{"formula": "melt-quenched amorphous (La₂O₃)₀.₆₆₇(ZrO₂)₀.₂₁₇(HfO₂)₀.₁₁₇", "xc": "r2SCAN+rVV10", "remark": "a learned potential made the glass; this method failed its lab check; its conductivities tend to be low", "Allen–Feldman κ at 100 K [W/m-K]": 0.440, "Allen–Feldman κ at 150 K [W/m-K]": 0.576, "Allen–Feldman κ at 200 K [W/m-K]": 0.663, "Allen–Feldman κ at 250 K [W/m-K]": 0.719, "Allen–Feldman κ at 400 K [W/m-K]": 0.798, "Allen–Feldman κ at 500 K [W/m-K]": 0.820}